compound  space group  method  ΔEf [eV/atom]
Rb2GeCl6  Fm-3m  r²SCAN+rVV10  -1.71